| formula | symmetry | theory | result |
|---|---|---|---|
| Si6P2S9 | C2 | hybrid DFT (HSE06) | unit-cell volume (34 atoms) 716.7 Å³ |
| RbAuTe | P63/mmc | DFT-PBEsol | volume of the conventional unit cell 197.5 Å³; number of formula units Z 2; volume per atom 32.92 Å³ |